Crystal  Space group  Functional  Result
CaRhZnSi2  #119  DFT-r2SCAN  interband ε2 (3 eV) 12; interband ε2 (5 eV) 7.0
NbCu3Zn2  #123  DFT-r2SCAN  interband ε2 (3 eV) 17; interband ε2 (5 eV) 9.4
NiRhB  #43  DFT-r2SCAN  interband ε2 (0.5 eV) 90; interband ε2 (0.75 eV) 57; interband ε2 (1 eV) 38; interband ε2 (1.25 eV) 29; interband ε2 (1.5 eV) 22; interband ε2 (2 eV) 18
CuGe2As3  #44  DFT-r2SCAN  interband ε2 (0.5 eV) 7.5; interband ε2 (0.75 eV) 6.9; interband ε2 (1 eV) 7.3; interband ε2 (1.25 eV) 9.3; interband ε2 (1.5 eV) 14; interband ε2 (2 eV) 11
Pt6ZnSn  #123  DFT-r2SCAN  interband ε2 (3 eV) 15; interband ε2 (5 eV) 7.7
Ti4Ru5Ga  #123  DFT-r2SCAN  interband ε2 (0.5 eV) 22; interband ε2 (0.75 eV) 13; interband ε2 (1 eV) 7.1; interband ε2 (1.25 eV) 12; interband ε2 (1.5 eV) 23; interband ε2 (2 eV) 33
SrMgAg2Au4  #166  DFT-r2SCAN  interband ε2 (0.5 eV) 52; interband ε2 (0.75 eV) 57; interband ε2 (1 eV) 43; interband ε2 (1.25 eV) 25; interband ε2 (1.5 eV) 17; interband ε2 (2 eV) 13
B2 RhGa  #221  DFT-r2SCAN  interband ε2 (3 eV) 12; interband ε2 (5 eV) 4.6